Q: What does r2SCAN with HSE06 band edges give for Li_Zn in ZnAlAsSe (R3m, no. 160) (remark: further charges may be stable)?
A: The transition level above valence band (0/-1) is 0.51 eV and the transition level below conduction band (0/-1) is 1.90 eV.

Q: What does r2SCAN+rVV10 with HSE06 band edges give for Ag vacancy in AgHg2AlTe4 (I-42m)?
A: The transition level above valence band (0/-1) is 0.02 eV and the transition level below conduction band (0/-1) is 0.95 eV.

Task: estimate the HSE06 hybrid DFT result for Ho_Cd in K2CdO2 (Pbcn, no. 60) (remark: 4f levels left out).
Answer: transition level above valence band (+1/0) 2.67 eV and transition level below conduction band (+1/0) 0.06 eV

Q: What does r2SCAN with HSE06 band edges give for V_Si in titanite-type CaAlSiO4F?
A: The transition level above valence band (+2/+1) is 1.89 eV, the transition level below conduction band (+2/+1) is 5.38 eV, the transition level above valence band (+1/0) is 2.47 eV and the transition level below conduction band (+1/0) is 4.79 eV.